formula & space group & functional & result \\
\hline
HgIn2ZrBr6 & R3, rhombohedral & r²SCAN + spin-orbit coupling & valence spin splitting 52 meV; conduction spin splitting 32 meV; conduction spin splitting coefficient α 0.18 eV Å \\
C21H15BrN2S & P-1, triclinic & r²SCAN + spin-orbit coupling & valence spin splitting 0.00 meV; valence spin splitting coefficient α 0.00 eV Å; conduction spin splitting 0.00 meV; conduction spin splitting coefficient α 0.00 eV Å \\
Be4H7Br & Pmn2_1, orthorhombic & r²SCAN + spin-orbit coupling & valence spin splitting 43 meV; conduction spin splitting 0.00 meV \\
C12H12FN5O3 & P-1 & r²SCAN + spin-orbit coupling & valence spin splitting 0.00 meV; valence spin splitting coefficient α 0.00 eV Å; conduction spin splitting 0.00 meV; conduction spin splitting coefficient α 0.00 eV Å \\
C16H12ClNOS & P-1 & r²SCAN + spin-orbit coupling & valence spin splitting 0.00 meV; valence spin splitting coefficient α 0.00 eV Å; conduction spin splitting 0.00 meV; conduction spin splitting coefficient α 0.00 eV Å \\
KLuTe2 & P6_3/mmc, hexagonal & r²SCAN + spin-orbit coupling & valence spin splitting 0.00 meV; valence spin splitting coefficient α 0.00 eV Å; conduction spin splitting 0.00 meV; conduction spin splitting coefficient α 0.00 eV Å \\
Cs3TlCe2S6 & C2/m, monoclinic & r²SCAN + spin-orbit coupling & valence spin splitting 0.00 meV; valence spin splitting coefficient α 0.00 eV Å; conduction spin splitting 0.00 meV; conduction spin splitting coefficient α 0.00 eV Å \\
Pb5S2I6 & C2/m, monoclinic & r²SCAN + spin-orbit coupling & valence spin splitting 0.00 meV; valence spin splitting coefficient α 0.00 eV Å; conduction spin splitting 0.00 meV; conduction spin splitting coefficient α 0.00 eV Å \\
Ca2ZnSb2 & Cmc2_1, orthorhombic & r²SCAN + spin-orbit coupling & valence spin splitting 62 meV; valence spin splitting coefficient α 1.3 eV Å; conduction spin splitting 0.00 meV; conduction spin splitting coefficient α 0.19 eV Å \\
silver(I) triflate (AgCSO3F3) & R-3, rhombohedral & r²SCAN + spin-orbit coupling & valence spin splitting 0.00 meV; valence spin splitting coefficient α 0.00 eV Å; conduction spin splitting 0.00 meV; conduction spin splitting coefficient α 0.00 eV Å \\
KCaBr2Cl & Cmcm & r²SCAN + spin-orbit coupling & valence spin splitting 0.00 meV; valence spin splitting coefficient α 0.00 eV Å; conduction spin splitting 0.00 meV; conduction spin splitting coefficient α 0.00 eV Å \\
CsNaLiP & R3m, rhombohedral & r²SCAN + spin-orbit coupling & valence spin splitting 0.00 meV; conduction spin splitting 0.00 meV; conduction spin splitting coefficient α 0.12 eV Å \\